Computed values

PBEsol+DMFT at 600 K with a fixed double counting run on FePt2Be (P4/mmm) finished: spectral weight on magnetic ions normalised to the total at the poorer edge of the DMFT energy gap, assigned 0 if there is no gap or a broad band sets it = 0.00 %
PBEsol+DMFT at 600 K with a fixed double counting run on RaTi2Sb2 (I4/mmm, tetragonal), double counting: fixed, bands: pbesol, kelvin: 600 finished: spectral weight on magnetic ions normalised to the total at the poorer edge of the DMFT energy gap, assigned 0 if there is no gap or a broad band sets it = 0.00 %
PBEsol+DMFT at 600 K run on Cr2TiN2 (C2/m, monoclinic), double counting: following, bands: pbesol, kelvin: 600 finished: spectral weight on magnetic ions normalised to the total at the poorer edge of the DMFT energy gap, assigned 0 if there is no gap or a broad band sets it = 0.00 %
r²SCAN+DMFT at 600 K with a fixed double counting run on VRh2Pt (P4/mmm, tetragonal), double counting: fixed, bands: r2scan, kelvin: 600 finished: spectral weight on magnetic ions normalised to the total at the poorer edge of the DMFT energy gap, assigned 0 if there is no gap or a broad band sets it = 0.00 %
PBEsol+DMFT at 600 K with a fixed double counting run on NbFe6Ge6 (P6/mmm) finished: spectral weight on magnetic ions normalised to the total at the poorer edge of the DMFT energy gap, assigned 0 if there is no gap or a broad band sets it = 0.00 %, average long-lived magnetic moment of the Fe atoms from DMFT = 1.21 μ_B
r²SCAN+DMFT at 600 K with U = 4.3 eV run on AlMo2(BO3)3 (C2/c), u: 4.3, double counting: following, bands: r2scan, kelvin: 600 finished: spectral weight on magnetic ions normalised to the total at the poorer edge of the DMFT energy gap, assigned 0 if there is no gap or a broad band sets it = 85 %
r²SCAN+DMFT at 600 K run on IrVO4 (I4_1md, tetragonal), double counting: following, bands: r2scan, kelvin: 600 finished: spectral weight on magnetic ions normalised to the total at the poorer edge of the DMFT energy gap, assigned 0 if there is no gap or a broad band sets it = 0.00 %
PBEsol+DMFT at 600 K with a fixed double counting run on ZrFeSi (Pnma) finished: spectral weight on magnetic ions normalised to the total at the poorer edge of the DMFT energy gap, assigned 0 if there is no gap or a broad band sets it = 0.00 %